First-principles data

Task: estimate the HSE result for tetragonal Ba₂RuO₅ [#107].
Answer: electronic contribution to the dielectric constant 3.62, refractive index (RI) 1.90, refractive index anisotropy (Δn) 0.082, normal-incidence reflectivity from ε∞ 0.097 and electronic polarizability αe 15.5 Å³ per formula unit

Task: estimate the HSE result for trigonal SrMg₅Sb₄ [#164].
Answer: electronic contribution to the dielectric constant 9.89, refractive index (RI) 3.15, refractive index anisotropy (Δn) 0.065, normal-incidence reflectivity from ε∞ 0.268 and electronic polarizability αe 49.9 Å³ per formula unit

Q: What does HSE give for orthorhombic LaMn₂SiN [#63]?
A: The electronic contribution to the dielectric constant is 18.2, the refractive index (RI) is 4.27, the refractive index anisotropy (Δn) is 0.546, the normal-incidence reflectivity from ε∞ is 0.385 and the electronic polarizability αe is 16.3 Å³ per formula unit.

Task: estimate the r²SCAN result for monoclinic Ba₃Ga₃N₅ [#15].
Answer: electronic contribution to the dielectric constant 6.04, ionic permittivity 18.0, refractive index (RI) 2.46, refractive index anisotropy (Δn) 0.098, normal-incidence reflectivity from ε∞ 0.178 and electronic polarizability αe 28.7 Å³ per formula unit

Q: What does r²SCAN give for cubic cadmium telluride [#216] (remark: a coarse k-mesh leaves it low)?
A: The electronic contribution to the dielectric constant is 7.2.
As measured, it has an electronic permittivity of 7.2 (cubic).

Task: estimate the r²SCAN result for orthorhombic sodium pentafluorotellurate(IV) [#62].
Answer: electronic contribution to the dielectric constant 2.15, refractive index (RI) 1.46, refractive index anisotropy (Δn) 0.064, normal-incidence reflectivity from ε∞ 0.036, electronic polarizability αe 7.03 Å³ per formula unit and max. polar LO freq. 627 cm-1

Task: estimate the r²SCAN result for monoclinic GaF₂ [#15].
Answer: electronic contribution to the dielectric constant 3.02, ionic permittivity 20.7, refractive index (RI) 1.74, refractive index anisotropy (Δn) 0.060, normal-incidence reflectivity from ε∞ 0.072 and electronic polarizability αe 3.84 Å³ per formula unit

Q: What does r²SCAN give for orthorhombic WMoO₆ [#38]?
A: The electronic contribution to the dielectric constant is 5.11, the ionic permittivity is 60.5, the refractive index (RI) is 2.26, the refractive index anisotropy (Δn) is 0.429, the normal-incidence reflectivity from ε∞ is 0.149 and the electronic polarizability αe is 15.6 Å³ per formula unit.

Q: What does HSE give for Ag5(BF4)2F4 [P-1]?
A: The electronic contribution to the dielectric constant is 2.72, the refractive index (RI) is 1.65, the refractive index anisotropy (Δn) is 0.142, the normal-incidence reflectivity from ε∞ is 0.060 and the electronic polarizability αe is 21.7 Å³ per formula unit.

Q: What does HSE give for orthorhombic Bi₃O₄Br [#52]?
A: The electronic contribution to the dielectric constant is 4.97, the refractive index (RI) is 2.23, the refractive index anisotropy (Δn) is 0.051, the normal-incidence reflectivity from ε∞ is 0.145 and the electronic polarizability αe is 21.6 Å³ per formula unit.

Task: estimate the r²SCAN+U and HSE06 result for Ca2ScWO6 [P21/c].
Answer: electronic contribution to the dielectric constant 4.63, ionic permittivity 20.4, refractive index (RI) 2.15, refractive index anisotropy (Δn) 0.065, normal-incidence reflectivity from ε∞ 0.134 and electronic polarizability αe 15.8 Å³ per formula unit

Q: What does HSE give for trigonal Ag₂Sc₂TiS₆ [#162]?
A: The electronic contribution to the dielectric constant is 9.08, the refractive index (RI) is 3.01, the refractive index anisotropy (Δn) is 0.214, the normal-incidence reflectivity from ε∞ is 0.252 and the electronic polarizability αe is 37.6 Å³ per formula unit.

Q: What does HSE give for hexagonal Sm₃MnAlS₇ [#173]?
A: The electronic contribution to the dielectric constant is 6.32, the refractive index (RI) is 2.51, the refractive index anisotropy (Δn) is 0.023, the normal-incidence reflectivity from ε∞ is 0.185 and the electronic polarizability αe is 39.5 Å³ per formula unit.

Task: estimate the r²SCAN result for tetragonal SrCaF₄ [#141].
Answer: electronic contribution to the dielectric constant 2.18, ionic permittivity 4.99, refractive index (RI) 1.48, refractive index anisotropy (Δn) 0.001, normal-incidence reflectivity from ε∞ 0.037 and electronic polarizability αe 5.97 Å³ per formula unit

Task: estimate the HSE result for hexagonal Nd₃AgSiS₇ [#173].
Answer: electronic contribution to the dielectric constant 6.42, refractive index (RI) 2.53, refractive index anisotropy (Δn) 0.024, normal-incidence reflectivity from ε∞ 0.188 and electronic polarizability αe 40.9 Å³ per formula unit

Task: estimate the r²SCANh result for orthorhombic barium metaniobate [#55].
Answer: electronic contribution to the dielectric constant 4.61, lowest zone-centre optical mode frequency 15 cm-1 and frequency of the highest optical mode at the Γ point (LO–TO splitting included) 862 cm-1

Q: What does HSE give for triclinic S₄I₂O₁₅ [#1]?
A: The electronic contribution to the dielectric constant is 3.06, the refractive index (RI) is 1.75, the refractive index anisotropy (Δn) is 0.314, the normal-incidence reflectivity from ε∞ is 0.074 and the electronic polarizability αe is 28.9 Å³ per formula unit.

Q: What does r²SCAN and r²SCAN+rVV10 give for AlSe [P63mc]?
A: The electronic contribution to the dielectric constant is 5.92, the ionic permittivity is 1.73, the refractive index (RI) is 2.43, the refractive index anisotropy (Δn) is 0.316, the normal-incidence reflectivity from ε∞ is 0.174 and the electronic polarizability αe is 7.42 Å³ per formula unit.

Task: estimate the HSE result for MnGa2F6 [C2/c].
Answer: electronic contribution to the dielectric constant 2.32, refractive index (RI) 1.52, refractive index anisotropy (Δn) 0.055, normal-incidence reflectivity from ε∞ 0.043 and electronic polarizability αe 9.83 Å³ per formula unit

Task: estimate the r²SCAN+U and HSE06 result for cubic potassium lead hexanitronickelate(II) [#202].
Answer: electronic contribution to the dielectric constant 2.83, ionic permittivity 5.62, refractive index (RI) 1.68, refractive index anisotropy (Δn) 0.000, normal-incidence reflectivity from ε∞ 0.065 and electronic polarizability αe 26.6 Å³ per formula unit

Task: estimate the HSE result for rhombohedral Cu₃PtO₆ [#146].
Answer: electronic contribution to the dielectric constant 16.3, refractive index (RI) 4.03, refractive index anisotropy (Δn) 0.048, normal-incidence reflectivity from ε∞ 0.363 and electronic polarizability αe 20.0 Å³ per formula unit

Q: What does r²SCAN and HSE06 give for orthorhombic CuMgO₂ [#67]?
A: The electronic contribution to the dielectric constant is 4.70, the ionic permittivity is 6.78, the refractive index (RI) is 2.17, the refractive index anisotropy (Δn) is 0.237, the normal-incidence reflectivity from ε∞ is 0.136 and the electronic polarizability αe is 4.97 Å³ per formula unit.

Q: What does HSE give for monoclinic SrGe₂F₆ [#12]?
A: The electronic contribution to the dielectric constant is 2.54, the refractive index (RI) is 1.59, the refractive index anisotropy (Δn) is 0.141, the normal-incidence reflectivity from ε∞ is 0.052 and the electronic polarizability αe is 11.7 Å³ per formula unit.

Q: What does r²SCAN give for monoclinic Ta₂O₃(SeO₃)₂ [#12]?
A: The electronic contribution to the dielectric constant is 3.89.

Q: What does r²SCAN give for monoclinic Y(SeO₄)F [#12]?
A: The electronic contribution to the dielectric constant is 2.80, the ionic permittivity is 4.71, the refractive index (RI) is 1.67, the refractive index anisotropy (Δn) is 0.050, the normal-incidence reflectivity from ε∞ is 0.064 and the electronic polarizability αe is 9.24 Å³ per formula unit.

Task: estimate the HSE result for rhombohedral CaPd(BO₃)₂ [#148].
Answer: electronic contribution to the dielectric constant 4.45, refractive index (RI) 2.11, refractive index anisotropy (Δn) 0.421, normal-incidence reflectivity from ε∞ 0.127 and electronic polarizability αe 13.5 Å³ per formula unit

Task: estimate the HSE result for orthorhombic ZnInON [#29].
Answer: electronic contribution to the dielectric constant 5.35, refractive index (RI) 2.31, refractive index anisotropy (Δn) 0.119, normal-incidence reflectivity from ε∞ 0.157 and electronic polarizability αe 7.73 Å³ per formula unit

Task: estimate the r²SCAN result for RbPrNb2O7 [Imma] (remark: has imaginary modes).
Answer: electronic contribution to the dielectric constant 4.11, refractive index (RI) 2.03, refractive index anisotropy (Δn) 0.206, normal-incidence reflectivity from ε∞ 0.115, electronic polarizability αe 20.3 Å³ per formula unit and max. polar LO freq. 933 cm-1

Task: estimate the HSE result for nickelaustinite (CaNi(AsO₄)(OH)).
Answer: electronic contribution to the dielectric constant 3.23, refractive index (RI) 1.80, refractive index anisotropy (Δn) 0.030, normal-incidence reflectivity from ε∞ 0.081 and electronic polarizability αe 9.96 Å³ per formula unit
Experimentally, it has a refractive index of 1.77 (nickelaustinite, at 589 nm, least principal value, natural, contains some Cu, Zn, Fe, Mg, Co).

Task: estimate the r²SCAN+U result for orthorhombic neodymium cobaltite.
Answer: electronic contribution to the dielectric constant 6.95, ionic permittivity 12.3, refractive index (RI) 2.64, refractive index anisotropy (Δn) 0.043, normal-incidence reflectivity from ε∞ 0.203 and electronic polarizability αe 8.56 Å³ per formula unit

Task: estimate the HSE result for triclinic CeHf₇O₁₆ [#2].
Answer: electronic contribution to the dielectric constant 4.40, refractive index (RI) 2.10, refractive index anisotropy (Δn) 0.069, normal-incidence reflectivity from ε∞ 0.126 and electronic polarizability αe 36.3 Å³ per formula unit

Q: What does r²SCAN give for orthorhombic NaCdVO₄ [#63]?
A: The electronic contribution to the dielectric constant is 3.63, the ionic permittivity is 10.5, the refractive index (RI) is 1.91, the refractive index anisotropy (Δn) is 0.060, the normal-incidence reflectivity from ε∞ is 0.097 and the electronic polarizability αe is 10.4 Å³ per formula unit.